When a (11-20)-oriented VTa2NbC4 surface (R3m) (t_film = 7.7 Å) is calculated with PBEsol, the WF is 4.2 eV.

We ran HSEsol on NbPt2 (Immm) and found that its calculated energy gap is 0.0 eV.